monoclinic SnTlLiF$_4$ (space group P2$_1$/m, no. 11) / r²SCAN shifted to the HSE06 gap / n(589 nm) at 31° from the a axis 1.82 / 589 nm refractive index for polarization 18° off the c-axis 1.89 / refractive index n along [010] at λ = 589 nm 2.00
tetragonal ScCu$_3$Ba$_2$O$_6$ (space group P4/mmm, no. 123) / r²SCAN shifted to the HSE06 gap / real part of the refractive index at 589 nm with the electric field perpendicular to c 2.47 / refractive index n in the crystallographic c direction at λ = 589 nm 2.02
monoclinic SnCs$_2$SeS$_2$ (space group C2/m, no. 12) / r²SCAN+rVV10 shifted to the HSE06 gap / refractive index n along [010] at λ = 589 nm 2.00 / refractive index (589 nm, nearly ⊥ bc plane) 2.12 / 589 nm refractive index for polarization 9° off the c-axis 2.20
orthorhombic ZrScAgSe$_4$ (space group Imma, no. 74) / r²SCAN+rVV10 shifted to the HSE06 gap / n (E ∥ a, λ = 589 nm) 3.67 / refractive index n along [010] at λ = 589 nm 3.47 / refractive index n in the crystallographic c direction at λ = 589 nm 3.80